Crystal  Symmetry  System  Functional  Remark  Result
ZnCrSF5  P1  -  r2SCAN+U and HSE06  -  high-frequency relative permittivity 2.40; ionic dielectric constant 2.75; refr. index 1.55; optical anisotropy Δn 0.135; reflectivity below the band gap 0.046; α_e 9.80 Å³ per formula unit
hexagonal Ti4AuAlN2  P-6m2, hexagonal  -  r2SCAN  -  shear modulus G 106 GPa; tensile modulus 266 GPa; Poisson coefficient 0.25; volumetric mass density 6.98 g/cm³; K 177 GPa; A^U 0.04
monoclinic In2HfS3  P2_1/m, monoclinic  -  r2SCAN+SOC  The undoped crystal's own electrons and holes change the coefficient by 10 μV/K or more up to 10¹⁹ per cm³ at 300 K, up to 10²⁰ at 600 K and up to 10²⁰ at 900 K, and the second set's often at heavier doping and lower temperature too. Those values, of which some even have their sign reversed, hang on the gap, and on giving electrons and holes the same relaxation time. r2SCAN usually makes a gap too narrow. HSE06 gives these bands a gap of 0.11 eV  intrinsic Seebeck coefficient at 300 K with DOS scattering -20 μV/K; intrinsic Seebeck coefficient at 600 K with DOS scattering 3 μV/K; intrinsic Seebeck coefficient at 900 K with DOS scattering 20 μV/K
orthorhombic MgZn2S3  Imm2, orthorhombic  Zn vacancy, in the growth that favours it most  r2SCAN with HSE06 band edges  further charges may be stable  formation energy ΔE_f with the Fermi level at the center of the bandgap 1.62 eV